Task: estimate the PBEsol, at 300 K with vibrations result for UCoC2 (space group P4/nmm).
Answer: atomic volume at 300 K with phonon contributions (PBEsol) 10.75 Å3/atom